zinc-blende InSb / GGA-PBE / cell volume V: 292.0 Å³ / number of atoms in the cell: 8
Pd<sub>4</sub>Cu<sub>5</sub>As (C2/m, monoclinic) / r²SCAN / unit cell volume (Z = 2): 266.6 Å³ / volume per atom: 13.33 Å³
δ-CsPbI<sub>3</sub> (Pnma, orthorhombic) / r2SCAN-L / unit cell volume (Z = 4): 924.6 Å³
PbSnSSe (Pmm2, orthorhombic) / GGA-PBE / volume of the conventional unit cell (4 atoms): 113.0 Å³ / volume per atom: 28.25 Å³
GeSe<sub>2</sub> (Fdd2, orthorhombic) / GGA-PBE / unit cell volume: 2434 Å³ / number of formula units Z: 24
InAlF<sub>4</sub> (P6<sub>2</sub>22, hexagonal) / GGA-PBE / cell volume V: 449.3 Å³ / number of atoms in the cell: 18
In4SbAs2P (P-42m) / GGA-PBEsol / unit cell volume: 232.3 Å³ / number of formula units Z: 1
La16Ni7VO24F16 (P1) / r2SCAN+U / unit cell volume: 870.4 Å³ / number of formula units Z: 1 / volume per atom: 13.60 Å³
alpha-Al<sub>2</sub>O<sub>3</sub> (R-3c, rhombohedral) / r2SCAN+rVV10 / unit cell volume (hexagonal axes): 253.8 Å³ / number of atoms in the cell: 30 / volume per atom: 8.460 Å³
L12 Fe<sub>3</sub>Ga (Pm-3m, cubic) / OFR2 / unit cell volume: 46.86 Å³ / number of formula units Z: 1 / volume per atom: 11.72 Å³
SrCaTi<sub>2</sub>F<sub>10</sub> (C2, monoclinic) / GGA-PBEsol / volume of the conventional unit cell: 434.7 Å³ / number of formula units Z: 2
KMgSb (P4/nmm, tetragonal) / AM05 / unit cell volume: 191.1 Å³ / number of formula units Z: 2
CaMg<sub>2</sub>Y<sub>3</sub> (P4/mmm, tetragonal) / PET-OMAD-S (machine-learned potential) / volume of the conventional unit cell (6 atoms): 176.9 Å³
MnFe<sub>3</sub> (C2/m, monoclinic) / GGA-PBE (remark: doubtful) / unit-cell volume (8 atoms): 88.20 Å³
Ag4Cu (P4/nmm) / r2SCAN+D3(BJ) / volume of the unit cell: 157.6 Å³ / number of formula units Z: 2 / volume per atom: 15.76 Å³
Ti<sub>2</sub>CoCu<sub>2</sub> (I4/mmm, tetragonal) / EAM (force field) / conventional cell volume (10 atoms): 140.0 Å³